DFT results

When Pm<sub>Sr</sub> in trigonal Sr<sub>3</sub>Mg<sub>2</sub>Cu<sub>2</sub>As<sub>4</sub> (#164) (site 1a at 0 0 0, in the growth that favours it most) is calculated with r²SCAN with HSE06 band edges, the formation energy with Fermi level at valence band top (charge +1) is 0.50 eV, the formation energy with Fermi level at valence band top (charge 0) is 1.16 eV and the formation energy with Fermi level at valence band top (charge -1) is 2.09 eV.
When Ca3NiPd8 (R-3m) is calculated with r²SCAN, the bulk modulus is 114 GPa.